Computed values

ZrSn3O8 (space group Immm, No. 71); r²SCAN, quasi-harmonic to first order, at constant pressure, with the electrons' part, if any; heat capacity at constant pressure at 300 K (r2SCAN): 226 J/(mol K)
ZrTa2C3 (space group P-3m1); r²SCAN, quasi-harmonic to first order, at constant pressure, with the electrons' part, if any; heat capacity at constant pressure at 300 K (r2SCAN): 112.8 J/(mol K)
W2Re2Al3 (space group I4/mmm, No. 139); r²SCAN, quasi-harmonic to first order, at constant pressure, with the electrons' part, if any; heat capacity at constant pressure at 300 K (r2SCAN): 160.3 J/(mol K)
Zr3Ag4Zn2 (space group Cccm, No. 66); r²SCAN+rVV10, quasi-harmonic to first order, at constant pressure, with the electrons' part, if any; heat capacity at constant pressure at 300 K (r2SCAN): 223.2 J/(mol K)